We ran HSE on Zn$_{3}$In$_{2}$Se$_{6}$ (space group P3m1) and found that its calculated band-gap energy is 0.40 eV.
We ran revPBE0 on ordered In$_{0.625}$Ga$_{0.375}$As (space group Pmm2) (Pmm2 ordered phase, 54% dissimilar pairs) and found that its calculated band-gap energy is 1.15 eV.
When Ti2NbVSi4 (space group Pmmm) (-4.5% biaxial strain in the (010) plane) is calculated with HSE, the calculated band-gap energy is 0.00 eV.
When ordered TaPTe$_{0.5}$Se$_{0.5}$ (space group C2) is calculated with GGA-PBEsol (remark: doubtful: it relaxed to a cell whose proportions differ from the given one's by over 8%), the calculated band-gap energy is 0.00 eV.